When LaSc₂N₃ (P-3m1) is calculated with r²SCAN, the unit cell volume is 81.30 Å³ and the number of atoms in the cell is 6.

When In₄SbAs₃ (Pm-3m) is calculated with SCAN+rVV10, the unit cell volume is 191.5 Å³ and the number of formula units Z is 1.

When InGaSe₂ (R3m) is calculated with LDA, the unit cell volume (hexagonal axes) is 307.1 Å³ and the number of formula units Z is 3.

We ran HSE on Pb₁₆HgZr₁₅O₄₈ (P1) and found that its unit cell volume is 1169 Å³ and its number of atoms in the cell is 80.

When ZrSiO₄ (R-3m) is calculated with MACE-MPA-0 (machine-learned potential), the unit cell volume (hexagonal axes) is 174.3 Å³ and the number of formula units Z is 3.

We ran CHGNet 0.3.0+D3(BJ) (machine-learned potential) on AsS2 (C2/m) and found that its unit cell volume (Z = 8) is 509.5 Å³.

When BaIrO₃ (P6₃mc) is calculated with r2SCAN+D3(BJ), the unit cell volume is 144.7 Å³ and the number of formula units Z is 2.

We ran r²SCAN on CrSnGe (I4mm) and found that its unit cell volume (6 atoms) is 97.34 Å³.

We ran PET-MAD-S 1.6 (machine-learned potential) on Heusler YCu₂In (Fm-3m) and found that its unit cell volume is 287.9 Å³ and its number of formula units Z is 4.

When TiMnS₈ (P422) is calculated with LDA, the unit cell volume (10 atoms) is 162.0 Å³ and the volume per atom is 16.20 Å³.

We ran HSE06+D3 on PbSb₂Te₄ (R-3m) and found that its unit cell volume (hexagonal axes, Z = 3) is 652.7 Å³.

We ran MACE-MPA-0 (machine-learned potential) on Ba₂TiPbO₆ (Amm2) and found that its unit cell volume is 305.7 Å³ and its number of formula units Z is 2.

When Rb₂CdO₂ (Ibam) is calculated with BEEF-vdW, the unit cell volume is 460.8 Å³ and the number of atoms in the cell is 20.

We ran HSE on TaRuGe (P-6m2) and found that its unit cell volume is 45.38 Å³ and its number of atoms in the cell is 3.

We ran HSE on SrAlTaO₅ (C2/c) and found that its unit cell volume is 415.4 Å³ and its number of atoms in the cell is 32.

When ZrMnB₄ (Pbam) is calculated with r²SCAN, the unit cell volume is 214.6 Å³ and the number of formula units Z is 4.

When chalcopyrite CuBS₂ is calculated with r2SCAN+rVV10, the unit cell volume (16 atoms) is 223.0 Å³ and the volume per atom is 13.94 Å³.

We ran r²SCAN on Hf₂TlC (R-3m) and found that its unit cell volume (hexagonal axes) is 212.6 Å³ and its number of formula units Z is 3.

We ran GGA-PBEsol on HfZr₂SiO₈ (Pm) and found that its unit cell volume (Z = 1) is 137.3 Å³.

We ran r2SCAN+rVV10 on LiZnAsO₄ (I-4) and found that its unit cell volume is 176.0 Å³ and its number of formula units Z is 2.

We ran r²SCAN on Sc2Ni3Ge (P63/mmc) and found that its unit cell volume is 168.4 Å³ and its number of atoms in the cell is 12.

When Cs₃As₂Cl₉ (P-3m1) is calculated with r2SCAN+rVV10, the unit cell volume is 413.0 Å³ and the number of atoms in the cell is 14.

We ran r2SCAN+rVV10 on Bi₄ThO₁₂ (P-31m) and found that its unit cell volume (17 atoms) is 261.8 Å³.

When TiNiSi-type MnCoSi is calculated with PET-OMat-S (machine-learned potential), the unit cell volume is 143.3 Å³ and the number of formula units Z is 4.